With LAK, we obtain for orthorhombic BaBr₂ an enthalpy of formation of -2.53 eV/atom. In experiments on it, the formation enthalpy is -180.4 kcal/mol (298 K).